{"compound": "Hf1 Pd1 Rh1 Sn1", "space_group": "F-43m, #216", "method": "r²SCAN", "Hf 5d partial density of states at the Fermi level per eV per Hf atom": 0.65, "Rh 4d partial density of states at the Fermi level per eV per Rh atom": 0.52, "Pd 4d partial density of states at the Fermi level per eV per Pd atom": 0.36, "Sn 5s partial density of states at the Fermi level per eV per Sn atom": 0.033, "Sn 5p partial density of states at the Fermi level per eV per Sn atom": 0.40}